DFT results

compound	space group	case	theory	remark	result
crystalline Mo3Rh/a-HfO2	-	-	DFT (r2SCAN)	a learned potential made the glass	work function of the separated electrode 3.956 eV; work of adhesion W_ad for rigid separation 2.698 J m⁻²
BeZnGe2As4	I-4	+4.5% shear strain between [100] and [001]	hybrid DFT (HSE06)	-	⟨d_NN⟩ 2.329 Å; smallest first-neighbour distance of arsenic 2.250 Å; largest As–ligand distance in the first coordination shell 2.468 Å
Rb4BiPu3Se8	R-3m	-	r2SCAN+rVV10	-	energy above hull (E_hull) 0.0 meV/atom; cohesive energy E_c 4.02 eV/atom; density 6.27 g cm⁻³; formation energy with SOC -1.567 eV/atom
BaSrNi3	P3m1	-	r2SCAN+rVV10	-	maximum ρλ over the transport axes 42.2 ×10⁻¹⁶ Ω m²; spin polarization P of the electric current -4 %
AgCuTl2S4	I-4	-	PET-OMAD-S (machine-learned potential)	without LO-TO splitting	maximum zone-center phonon frequency (no LO-TO splitting) 281 cm⁻¹
ordered Cs1.5K0.5TeO4	P-3m1	-	DFT (r2SCAN)	-	m_e* in the ab plane 0.67 m_0; effective electron mass in the c direction 0.56 m_0
CdSbSe2I	C2/m	-	DFT (PBEsol)	-	calculated minimum direct band gap 1.195 eV
La6Ru2Ag	C2/m	-	DFT (r2SCAN)	-	calculated electronic band gap 0.00 eV